DFT results

r2SCAN run on Ti3SrBa2O9 (Cmm2, no. 35) finished: ΔE(VB1–VB2) = 0.13 eV
r²SCAN+rVV10 run on C12H16OSi (P2_1, no. 4) finished: ΔE(VB1–VB2) = 0.00 eV
r²SCAN+rVV10 run on Sr5P3F (P6_3/mcm, no. 193) finished: ΔE(VB1–VB2) = 0.97 eV
r2SCAN run on MgRbBO3 (P2_13, no. 198) finished: ΔE(VB1–VB2) = 0.00 eV
r2SCAN run on LiSr4Si4N8F (P4nc) finished: ΔE(VB1–VB2) = 0.00 eV
r²SCAN+rVV10 run on C11H15N5O2 (P-1, no. 2) finished: ΔE(VB1–VB2) = 0.11 eV
r²SCAN+rVV10 run on SrKBr3 (R-3, no. 148) finished: ΔE(VB1–VB2) = 0.00 eV
r2SCAN run on Sc2GeO5 (C2/c, no. 15) finished: ΔE(VB1–VB2) = 0.00 eV
r²SCAN+rVV10 run on HgBaS2 (Pmc2_1, no. 26) finished: ΔE(VB1–VB2) = 0.00 eV
r2SCAN run on InIrNbLi (F-43m, no. 216) finished: ΔE(VB1–VB2) = 1.86 eV
r²SCAN+rVV10 run on Ca3Se2S (P-3m1, no. 164) finished: ΔE(VB1–VB2) = 0.00 eV
r2SCAN run on perovskite GaYO3 (Pnma, no. 62) finished: ΔE(VB1–VB2) = 0.00 eV